crystal	space group	case	method	remark	energy of formation [eV]
CdZnSeTe	Cm	neutral selenium-site vacancy (V_Se) (next to 3 Cd and 1 Zn), pure-element reservoirs, 24-atom supercell	r2SCAN	-	2.93
AlBN2	P-4m2	neutral aluminum antisite on the boron site (Al_B), pure-element reservoirs, 32-atom supercell	PBEsol	doubtful: it includes the strain energy of another functional's geometry	-1.13
trigonal Se	-	neutral hydrogen in an interstitial position (H_i), pure-element reservoirs, 27-atom supercell	r2SCAN+D3(BJ)-ATM	doubtful: it relaxed to a cell whose proportions differ from the given one's by over 8%	0.87
theta-TaN	P-6m2	neutral Ta vacancy, 36-atom cell, N-rich	PET-OMAD-S (machine-learned potential)	-	-0.31
In2GaAlN4	I-4	neutral aluminum antisite on the indium site (Al_In) (site 2 of 2), pure-element reservoirs, 32-atom supercell	SevenNet-0 (machine-learned potential)	-	-2.58
Sn2GeSe6	C2/m	neutral tin-site vacancy (V_Sn), pure-element reservoirs, 27-atom supercell	LDA	doubtful: it includes the strain energy of another functional's geometry	1.88
W3GeSi5	Fmm2	neutral tungsten-site vacancy (V_W) (next to 1 Ge and 9 Si), pure-element reservoirs, 27-atom supercell	LDA	doubtful: it includes the strain energy of another functional's geometry	3.32
Ge3Si11	R3m	neutral silicon-site vacancy (V_Si) (site 9 of 11), Si-rich environment, 42 atoms per supercell	MACE-MPA-0 (machine-learned potential)	-	2.15
WSiC2	P6_3mc	neutral silicon-site vacancy (V_Si), pure-element reservoirs, 32-atom supercell	r2SCAN+rVV10	doubtful: it includes the strain energy of another functional's geometry	4.18
In6Se5S	P1	neutral Li interstitial, 36-atom cell, from the pure elements	r2SCAN+D3(BJ)	doubtful	-0.58
InGa2Al3N6	Cm	neutral indium antisite on the aluminum site (In_Al) (site 3 of 3), pure-element reservoirs, 36-atom supercell	PBE	-	3.35
ordered Hg0.5Zn0.5Te	P3m1	neutral mercury-site vacancy (V_Hg), pure-element reservoirs, 36-atom supercell	PBEsol	-	1.18